Q: What does PBE give for Zr2NbN3 (P-3m1)?
A: The unit cell volume (6 atoms) is 69.93 Å³ and the volume per atom is 11.65 Å³.

Q: What does r2SCAN give for Sc3Zr3FeBi2 (P-62m)?
A: The unit cell volume is 201.2 Å³ and the number of formula units Z is 1.